DFT results

At the r²SCAN with HSE06 band edges level, the point defect V_Hf in orthorhombic-I hafnium oxide [Pbca] shows a (4-/3-) transition level above the valence band of 2.10 eV and a (4-/3-) transition level below the conduction band of 3.87 eV.

According to r²SCAN+rVV10, Cl3PS4Sn3 [R3] has a mh* (ab plane) of 15 m0 and a c-axis hole effective mass of 0.30 m0.